Task: estimate the PBEsol+DMFT result for TiTa₄Fe₅ in P4/mmm, #123 (-1.2% biaxial strain in the (001) plane).
Answer: Sommerfeld coefficient γ 72.83 mJ/(mol K²)

Task: estimate the r2SCAN+rVV10 result for CaY₄Bi₅ in Immm, #71.
Answer: energy above the hull (EAH) 25 meV per atom, atomization energy per atom 4.31 eV/atom, electronic density of states at the Fermi level N(EF) 0.24 per eV per atom, bare Sommerfeld coefficient 5.8 mJ/(mol K²), volumetric mass density 7.57 g/cm³ and SOC-corrected formation energy -1.076 eV/atom

Task: estimate the PBEsol+DMFT result for the (001) surface of ZrTiSi in I4/mmm (7.3 Å film).
Answer: Sommerfeld coefficient γ 9.309 mJ/(mol K²)

Q: What does DFT (r2SCAN) give for La₃BiO₃ in C2/m, #12?
A: The Cv (T = 50 K) is 55.3 J/(mol K), the Cv (T = 100 K) is 100.8 J/(mol K), the Cv (T = 200 K) is 143.5 J/(mol K), the Cv (T = 298 K) is 158.2 J/(mol K), the Cv (T = 600 K) is 170.1 J/(mol K) and the Cv (T = 1000 K) is 172.9 J/(mol K).

Task: estimate the DFT (r2SCAN) result for zinc succinate (ZnH₄C₄O₄) in C2/c, #15.
Answer: vibrational entropy at 50 K 21 J/(mol K), vibrational entropy at 100 K 57 J/(mol K), vibrational entropy at 200 K 121 J/(mol K), vibrational entropy at 298 K 172 J/(mol K), vibrational entropy at 600 K 299 J/(mol K) and vibrational entropy at 1000 K 422 J/(mol K)

Q: What does PBEsol+DMFT give for Ir₂CoAl₄ in R-3m, #166?
A: The Sommerfeld coefficient γ is 11.844 mJ/(mol K²).

Q: What does r2SCAN+rVV10 give for AgSn₃Te₄ in P2/c, #13?
A: The energy above the hull (EAH) is 18 meV per atom, the atomization energy per atom is 3.18 eV/atom, the electronic density of states at the Fermi level N(EF) is 0.43 per eV per atom, the bare Sommerfeld coefficient is 8.08 mJ/(mol K²), the volumetric mass density is 6.88 g/cm³ and the SOC-corrected formation energy is -0.218 eV/atom.

Task: estimate the DFT (r2SCAN) result for K₂AcIrO₆ in C2/m, #12.
Answer: energy above the hull (EAH) 54 meV per atom, atomization energy per atom 4.74 eV/atom, electronic density of states at the Fermi level N(EF) 0.56 per eV per atom, bare Sommerfeld coefficient 13.3 mJ/(mol K²), volumetric mass density 6.10 g/cm³ and SOC-corrected formation energy -1.811 eV/atom

Measurements on NbN (phase not stated) at ambient pressure find a Sommerfeld coefficient of 2.6 mJ/(mol K²) (low-temperature specific heat).
Task: estimate the PBEsol+DMFT result for epsilon-niobium nitride (NbN) (at 1.5 GPa, started as P63/mmc).
Answer: Sommerfeld coefficient γ 3.552 mJ/(mol K²)

Task: estimate the DFT (r2SCAN) result for AlTi₄S₈ in F-43m, #216.
Answer: energy above the hull (EAH) 0.0 meV per atom, atomization energy per atom 5.07 eV/atom, electronic density of states at the Fermi level N(EF) 0.19 per eV per atom, bare Sommerfeld coefficient 5.7 mJ/(mol K²) and volumetric mass density 3.16 g/cm³

Task: estimate the PBEsol+DMFT result for Li₇Ni₂ in P-31m, #162 (on the lattice of Li7Au2).
Answer: Sommerfeld coefficient γ 21.600 mJ/(mol K²)

Q: What does DFT (r2SCAN) give for Nb₂V₄Sn₃C₃ in C2/c, #15?
A: The energy above the hull (EAH) is 45 meV per atom, the atomization energy per atom is 5.75 eV/atom, the electronic density of states at the Fermi level N(EF) is 0.52 per eV per atom, the bare Sommerfeld coefficient is 14.8 mJ/(mol K²), the volumetric mass density is 7.53 g/cm³ and the SOC-corrected formation energy is -0.403 eV/atom.

Task: estimate the DFT (r2SCAN) result for Ti₁₀ZnSb₅ in I422, #97.
Answer: energy above the hull (EAH) 0.0 meV per atom, atomization energy per atom 4.38 eV/atom, electronic density of states at the Fermi level N(EF) 0.82 per eV per atom, bare Sommerfeld coefficient 30.9 mJ/(mol K²), volumetric mass density 6.64 g/cm³ and SOC-corrected formation energy -0.559 eV/atom

Q: What does DFT (r2SCAN) give for Na₄VO₄(OH) in Pnma, #62?
A: The vibrational entropy at 50 K is 19 J/(mol K), the vibrational entropy at 100 K is 69 J/(mol K), the vibrational entropy at 200 K is 169 J/(mol K), the vibrational entropy at 298 K is 248 J/(mol K), the vibrational entropy at 600 K is 410 J/(mol K) and the vibrational entropy at 1000 K is 540 J/(mol K).

Q: What does DFT (r2SCAN) give for TiTa2Sb in Ama2?
A: The energy above the hull (EAH) is 77 meV per atom, the atomization energy per atom is 6.02 eV/atom, the electronic density of states at the Fermi level N(EF) is 1.06 per eV per atom, the bare Sommerfeld coefficient is 10.00 mJ/(mol K²), the volumetric mass density is 12.22 g/cm³ and the SOC-corrected formation energy is -0.238 eV/atom.

Task: estimate the DFT (r2SCAN) result for HfNiPdGa in F-43m, #216.
Answer: energy above the hull (EAH) 100 meV per atom, atomization energy per atom 5.10 eV/atom, electronic density of states at the Fermi level N(EF) 0.61 per eV per atom, bare Sommerfeld coefficient 5.72 mJ/(mol K²), volumetric mass density 11.42 g/cm³ and SOC-corrected formation energy -0.607 eV/atom